First-principles data

| crystal | symmetry | method | enthalpy of formation [eV/atom] |
|---|---|---|---|
| triclinic K2HgIn2O5 | No. 2 | DFT-r2SCAN | -1.53 |
| trigonal GaAlP2 | No. 156 | DFT-PBEsol | -0.48 |